Computed values

formula; space group; case; functional; remark; result
Pb(NH3)2Br2; C2/m; -; r2SCAN+rVV10 shifted to the HSE06 gap; -; "refractive index in the long-wavelength limit 1.84; electronic dielectric constant 3.39; n at 589 nm 1.90; static electronic birefringence 0.179; birefringence at 589 nm 0.212; νd 20"
Mn2TiS6; C2/m; -; r2SCAN+rVV10; -; incompressibility 38 GPa
BaTcO3; Pm-3m; -; HSE06; -; calculated energy band gap 2.75 eV
YMgAu2Zn2; P-3m1; -; r2SCAN; -; heat of formation -0.61 eV per atom
In2AlN3; Cmc21; holes; HSE06 + spin-orbit coupling; -; "S (600 K, doping 1e+18 cm⁻³) 740 uV/K; S (600 K, doping 1e+19 cm⁻³) 542 uV/K; S (600 K, doping 1e+20 cm⁻³) 346 uV/K; S (600 K, doping 1e+21 cm⁻³) 169 uV/K"
Hg2Cd3SeS4; I-4m2; -; r2SCAN + spin-orbit coupling; The undoped crystal's own electrons and holes change the coefficient by 10 μV/K or more up to 10¹⁸ per cm³ at 600 K and up to 10¹⁹ at 900 K, and the second set's often at heavier doping and lower temperature too. Those values, of which some even have their sign reversed, hang on the gap, and on giving electrons and holes the same relaxation time. r2SCAN usually makes a gap too narrow; "Sa (undoped, 300 K) -634 uV/K; Sa (undoped, 600 K) -290 uV/K; Sa (undoped, 900 K) -181 uV/K; Sc (undoped, 300 K) -812 uV/K; Sc (undoped, 600 K) -419 uV/K; Sc (undoped, 900 K) -292 uV/K"
Ba4CdIn; P4/mmm; -; r2SCAN; -; "real permittivity ε′ at 633 nm -5.6; imaginary part of the dielectric function at 633 nm 9.0"
Mo6AlSi; Pm-3; -; r2SCAN; -; heat of formation -0.30 eV per atom
Sr3Nb on amorphous Al2O3; -; -; r2SCAN with HSE06 band edges; "a learned potential made the glass; doubtful"; p-type Schottky barrier 5.08 eV
Co4Si; I4/m; (110) surface, ending in Si over Co; r2SCAN; -; vacuum work function 4.91 eV
NiO2; R-3m; -; r2SCAN+U+rVV10; -; "dν/dP of the highest-wavenumber mode 1.8 cm-1/GPa; −∂ln ν/∂ln V for the topmost phonon mode 0.13; lowest Grüneisen parameter among modes from 50 cm-1 upward 0.13; bulk modulus of elasticity 48 GPa"
Ta2PtSe6; C2/m; -; HSE06; -; largest unsigned sphere-projected magnetic moment among tantalum sites 0.22 μ_B